First-principles data

The (010) surface of CaWON2 in Pmc21 (ending in O over Ca) was studied in r²SCAN, where its shift of the outer O atoms toward the vacuum, relative to the slab midplane equals -0.15 angstrom.